Calculated properties

crystal & symmetry & theory & result \\
\hline
orthorhombic AgAl$_{3}$ & No. 63 & DFT (LDA) & unit cell volume 254.7 Å³; number of formula units Z 4 \\
tetragonal Sn$_{4}$HgSe$_{5}$ & No. 87 & DFT-PBEsol & unit cell volume 512.0 Å³; number of atoms in the cell 20 \\
V2MoPd & P4/nmm & DFT-r2SCAN & unit cell volume 114.1 Å³; number of formula units Z 2; volume per atom 14.26 Å³ \\
Cu3Au-type ScIr$_{3}$ & - & DFT-PBE & unit cell volume (4 atoms) 61.18 Å³; volume per atom 15.29 Å³ \\